First-principles data

Compound & Symmetry & Theory & Remark & Total magnetization per formula unit [Bohr magnetons] \\
\hline
CuCrSe$_4$ & P2/m & PBEsol & - & 0.00 \\
Co$_9$Cu$_3$O$_{16}$ & P-4m2 & r2SCAN+U & - & 2.00 \\
In$_3$Se$_4$ & R-3m & r2SCAN+rVV10 & - & 0.00 \\
SrSb$_2$Co$_2$O$_7$ & C2 & PBE+U & - & 0.00 \\
BeRbSb & C2/m & r2SCAN+rVV10 & - & 0.00 \\
SiBrCl$_2$ & C2/m & rev-vdW-DF2 & - & 0.00 \\
PbInCo$_2$Ir$_2$Hf$_2$ & P-4m2 & WC & another spin order may be lower & 3.01 \\
TaTiK$_2$S$_4$ & P6$_3$/mmc & r2SCAN & the magnetic order is undecided & 0.00 \\
ZnCd$_2$MgSb$_4$ & Pc & r2SCAN & - & 0.00 \\
Ga14Se19 & C2 & r2SCAN+rVV10 & - & 0.00 \\
orthorhombic lanthanum gallate & - & HSE06 & - & 0.00 \\
ZnEu$_2$BaO$_5$ & Pnma & r2SCAN+D4 & - & 12.00 \\
Zn$_2$HgMg$_2$Se$_5$ & I-4m2 & r2SCAN+rVV10 & - & 0.00 \\
Fe2MnPt3Ni2 & Pmmm & PBEsol & another spin order may be lower & 11.77 \\
Sc$_2$ZnS$_4$ & Pnma & r2SCAN & - & 0.00 \\
Zr8N5 & P-4m2 & r2SCAN & - & 0.00 \\
chromium trioxide & Pm-3m & r2SCAN-L & not the ground state & 2.58 \\
Zn$_3$Mn$_3$B & Fd-3m & r2SCAN & - & 9.81 \\
MgLaGeH & P-6m2 & PBE & - & 0.00 \\
RbSbV$_2$O$_6$ & I-42m & PBEsol & another spin order may be lower & 0.52 \\
LiSiBS$_4$ & I-4 & r2SCAN+rVV10 & - & 0.00 \\
BaGeWN4 & I-4 & HSE06 & - & 0.00 \\
CrSb$_3$Se$_4$S$_4$ & C2/m & mBEEF & another spin order may be lower & 2.12 \\
CoNi3 & P-3m1 & r2SCAN & - & 4.06 \\
Co$_8$W$_3$Mn & P-4m2 & HSE12 & another spin order may be lower & 20.18 \\
MgCr3Se4 & I4/mmm & r2SCAN & the magnetic order is undecided & 4.19 \\
Fe$_2$CuO$_3$ & R3m & r2SCAN+U & - & 0.00 \\
CdPt$_4$U & F-43m & PBEsol+SOC & not the ground state & 0.92 \\
orthorhombic strontium hafnate & Pnma & r2SCAN+rVV10 & - & 0.00 \\
neodymium zirconate & Fd-3m & r2SCAN & 4f moments left out & 0.00 \\
Co2ScAl3O8 & R-3m & r2SCAN+U & - & 0.00 \\
In$_{20}$La$_{12}$O$_{47}$Se & P1 & HSE06 & - & 0.00 \\